DFT results

Mn₅V₃ [Cmmm] by DFT (r2SCAN) → number of electrons in occupied 3d states per V atom 3.9, band center ε_3d − E_F of occupied V states -1.84 eV, number of electrons in occupied 3d states per Mn atom 5.7, band center ε_3d − E_F of occupied Mn states -2.70 eV
MnOHBr [P6₃mc] by r2SCAN+U+rVV10 → effective hole mass parallel to the ab plane 1.4 m₀
YSrNaCl₆ [P-31c] by r2SCAN+rVV10 → CBM effective mass 2.10 m₀
Tl2GeO3 [Cmc21] by DD-r2SCANH with spin-orbit coupling → DD-r²SCANH direct–fundamental gap difference E_g,dir − E_g 0.25 eV
(100)-oriented TlNa₂PO₄ surface [I-42m], 14.1 Å thick film by PBEsol+D3(BJ) (remark: doubtful: it includes the strain energy of another functional's geometry) → specific surface energy 0.85 J m⁻²
MgCN2 [R-3m], -1% uniaxial strain along [11-20] by DFT-PBEsol → lowest q = 0 optical phonon frequency ν_opt (minus sign if imaginary) 254.7 cm-1, κ_l,avg (300 K) 22.93 W/m·K, lattice thermal conductivity κ_⊥ (normal to c) at 300 K 21.57 W/m·K, average κ_L at 300 K (isotopically pure) 23.60 W/m·K
(120)-oriented ordered Mg₀.₄Zn₀.₆O surface [Pna2₁] by DFT (r2SCAN) → valence band maximum below the vacuum level 6.28 eV
Ag₃PdLa₄ [P4/mmm] by PET-OMat-S (machine-learned potential) (remark: without LO-TO splitting) → maximum zone-center phonon frequency (no LO-TO splitting) 99 cm-1
Ga₂Pd₉Sb [P4/mmm] by DFT (r2SCAN) → ρλ along the worst axis 15.8 ×10⁻¹⁶ Ω m²
W₅Mo₂ [R-3m], keeping the Ta₂W₅ lattice by DFT (LDA) → density of electronic states g(E) within roughly 0.2 eV on either side of the Fermi level 0.524 states/eV per atom
DyRbGeBr₆ [P312] by r2SCAN+rVV10 → heat of formation -1.58 eV/atom
PuThO₄ [R-3m] by r2SCAN+U → calculated band gap 1.89 eV